Computed values

We ran r2SCAN+rVV10 on Ac1 Te6 Th1 (Amm2, No. 38) and found that its L* is 68, its CIELAB a* is 8, its b* is 10 and its chroma in the CIE L*a*b* colour space is 12. When B3 V2 (Cmcm, No. 63) is calculated with r²SCAN, the L* is 77, the CIELAB a* is 1, the b* is 1 and the chroma in the CIE L*a*b* colour space is 1. When Ag3 Ga9 Sr1 (C2/m, No. 12) is calculated with r²SCAN, the L* is 90, the CIELAB a* is 0.00, the b* is 1 and the chroma in the CIE L*a*b* colour space is 1. When Ag3 Sc3 Se8 Sn1 (R$\bar{3}$m, No. 166) is calculated with r²SCAN, the L* is 64, the CIELAB a* is -1, the b* is -1 and the chroma in the CIE L*a*b* colour space is 2. We ran r²SCAN on C1 Co6 Ge2 (P4/mmm, No. 123) and found that its L* is 78, its CIELAB a* is 0.00, its b* is 3 and its chroma in the CIE L*a*b* colour space is 3. When Ga1 Ni1 Sr1 Zn1 (R3m, No. 160) is calculated with r²SCAN, the L* is 76, the CIELAB a* is 3, the b* is 1 and the chroma in the CIE L*a*b* colour space is 3. We ran r²SCAN on La1 Sc2 Y1 (Cmmm, No. 65) and found that its L* is 82, its CIELAB a* is 0.00, its b* is 2 and its chroma in the CIE L*a*b* colour space is 2. We ran r²SCAN on Cr1 Zn7 (Fm$\bar{3}$m, No. 225) and found that its L* is 87, its CIELAB a* is 2, its b* is 0.00 and its chroma in the CIE L*a*b* colour space is 2. When Ca1 Ni1 P2 V1 (I$\bar{4}$m2, No. 119) is calculated with r²SCAN, the L* is 73, the CIELAB a* is 0.00, the b* is 9 and the chroma in the CIE L*a*b* colour space is 9. When Pt4 Th3 (R$\bar{3}$, No. 148) is calculated with r²SCAN, the L* is 74, the CIELAB a* is 2, the b* is 3 and the chroma in the CIE L*a*b* colour space is 4. We ran r²SCAN on BaMg7Zn5 (Imm2) and found that its L* is 91, its CIELAB a* is -1, its b* is 2 and its chroma in the CIE L*a*b* colour space is 2. When Nb14 Sn1 Ti1 (P4/mmm, No. 123) is calculated with r²SCAN, the L* is 79, the CIELAB a* is 5, the b* is 2 and the chroma in the CIE L*a*b* colour space is 6. We ran r²SCAN on Ba2Rh5Sn4 (Fmmm) and found that its L* is 75, its CIELAB a* is 1, its b* is 6 and its chroma in the CIE L*a*b* colour space is 6. When La2Pd4Ga3Bi (P-4m2) is calculated with r²SCAN, the L* is 81, the CIELAB a* is -2, the b* is 18 and the chroma in the CIE L*a*b* colour space is 18. When Ni3 Pd1 Ti4 (R$\bar{3}$m, No. 166) is calculated with r²SCAN, the L* is 71, the CIELAB a* is 0.00, the b* is -8 and the chroma in the CIE L*a*b* colour space is 8. We ran r²SCAN on Cu8 In3 Y1 (R3m, No. 160) and found that its L* is 85, its CIELAB a* is -1, its b* is 7 and its chroma in the CIE L*a*b* colour space is 7.